Calculated properties

Calculations on antiferrodistortive strontium titanate with rigid-ion Morse (force field) (remark: doubtful) yield a unit cell volume (20 atoms) of 241.4 Å³.
Calculations on Li3TaO4 [I-43m] with r²SCAN+SOC yield a cell volume of 593.4 Å³ and a number of atoms in the cell of 64.
Calculations on Se₅S [C2/c, monoclinic] with rev-vdW-DF2 yield a unit cell volume of 586.8 Å³, a number of formula units Z of 4 and a volume per atom of 24.45 Å³.
Calculations on Mg₃NiO₄ [Pm3̄m, cubic] with r²SCAN+U+rVV10 yield a cell volume of 73.60 Å³ and a number of atoms in the cell of 8.
With PET-OMat-S (machine-learned potential), we obtain for BaPdBN [P4/nmm, tetragonal] a conventional cell volume (Z = 2) of 134.7 Å³.
With PET-OMat-S (machine-learned potential), we obtain for Hf₃Sn [Pm3̄n, cubic] a unit-cell volume of 174.7 Å³, a number of formula units Z of 2 and a volume per atom of 21.84 Å³.
With optB88-vdW, we obtain for CaPd2P2 [I4/mmm] a cell volume V (10 atoms) of 171.2 Å³.
With DFT (PBEsol), we obtain for InSb₂O₆ [P3̄1m, trigonal] a cell volume V of 116.2 Å³ and a number of formula units Z of 1.
With GFN1-xTB (tight binding), we obtain for GaAl₂P₃ [Imm2, orthorhombic] a conventional cell volume of 260.8 Å³, a number of formula units Z of 2 and a volume per atom of 21.74 Å³.
Calculations on Al₄N₃F₃ [C2, monoclinic] with PET-MAD-S 1.6+D3(BJ) (machine-learned potential) yield a unit cell volume (Z = 2) of 191.7 Å³.
Calculations on NbRuCoIr [F4̄3m, cubic] with LAK yield a conventional cell volume of 244.6 Å³ and a number of atoms in the cell of 16.
With HSE06 hybrid DFT, we obtain for beta-mercury sulfide a unit cell volume of 208.4 Å³ and a number of atoms in the cell of 8.